Q: What does r2SCAN+U give for Ca2 Mo1 Np1 O6 (space group P2₁/c)?
A: The other spins edge below the valence band top is 2.07 eV and the other spins edge above the conduction band bottom is 0.58 eV.